When LiPtSb [P63/mmc] is calculated with r2SCAN, the unit cell volume (6 atoms) is 106.1 Å³ and the volume per atom is 17.69 Å³. When In3GaTe4 [P3m1] is calculated with r2SCAN+D3(BJ), the unit cell volume (8 atoms) is 276.3 Å³. When the Ag-Au-Sn compound AgAu5Sn2 [No. 139] is calculated with HISS, the unit cell volume (16 atoms) is 301.7 Å³. We ran PET-MAD-S 1.6 (machine-learned potential) on Cd2ZnS2Te [No. 1] and found that its unit cell volume (12 atoms) is 314.9 Å³ and its volume per atom is 26.24 Å³.